{"compound": "K3La3USe8", "space_group": "R-3m", "method": "r2SCAN+rVV10 shifted to the HSE06 gap", "calculated absorption onset energy minus bandgap [eV]": 0.05, "E_onset (direct absorption, α = 10/μm) [eV]": 4.01, "direct contribution to the absorption coefficient at 589 nm [per μm]": 0.00, "ideal solar cell efficiency for a 0.5 μm thick absorber with direct absorption only [%]": 3.4}
{"compound": "K3LiNiO4", "space_group": "C2/c", "method": "r2SCAN+U shifted to the HSE06 gap", "calculated absorption onset energy minus bandgap [eV]": 0.03, "E_onset (direct absorption, α = 10/μm) [eV]": 1.57, "direct contribution to the absorption coefficient at 589 nm [per μm]": 29, "ideal solar cell efficiency for a 0.5 μm thick absorber with direct absorption only [%]": 27.9}
{"compound": "Bi2Ge2S5", "space_group": "P-3m1", "method": "r2SCAN+rVV10 shifted to the HSE06 gap", "calculated absorption onset energy minus bandgap [eV]": 0.38, "E_onset (direct absorption, α = 10/μm) [eV]": 1.67, "direct contribution to the absorption coefficient at 589 nm [per μm]": 32, "ideal solar cell efficiency for a 0.5 μm thick absorber with direct absorption only [%]": 23.7}
{"compound": "Bi2MgTe4", "space_group": "R-3m", "method": "r2SCAN+rVV10 shifted to the HSE06 gap", "calculated absorption onset energy minus bandgap [eV]": 0.35, "E_onset (direct absorption, α = 10/μm) [eV]": 1.78, "direct contribution to the absorption coefficient at 589 nm [per μm]": 27, "ideal solar cell efficiency for a 0.5 μm thick absorber with direct absorption only [%]": 24.9}